Calculated properties

At the r²SCAN+rVV10 and r²SCAN level, Ga₂S₂Se (space group I4₁md) (remark: signs depend on the cell's orientation) shows a piezoelectric strain coefficient (d15) of -3.1 pC/N, a piezoelectric strain coefficient (d31) of -1.7 pC/N and a piezoelectric strain coefficient (d33) of 2.0 pC/N. At the DFT (r2SCAN) level, Ba₂Cu₃O₆ (space group P2/m) shows a distance to the next valence band of its spin of 0.00 eV.